Computed values

crystal  symmetry  functional  formation energy per atom [eV/atom]
SrZn5Te6  C2/m  r2SCAN  -0.49